First-principles data

HISS+SOC gives tetragonal La4O4BrClI2 (I4mm) a conventional cell volume of 585.5 Å³ and a number of atoms in the cell of 24. DFT-r2SCAN predicts that rhombohedral Ru-Cu-Ga compound Ru3CuGa4 (R-3m) has a conventional cell volume (hexagonal axes, Z = 3) of 321.9 Å³. PET-OMat-S (machine-learned potential) predicts that tetragonal Hf-Pd-Al compound HfPd5Al4 (P4/mmm) has a conventional cell volume (Z = 1) of 152.3 Å³. DFT-r2SCAN gives rhombohedral tantalum niobium carbide (TaNb3C4) (R-3m) a conventional cell volume (hexagonal axes) of 269.3 Å³, a number of atoms in the cell of 24 and a volume per atom of 11.22 Å³.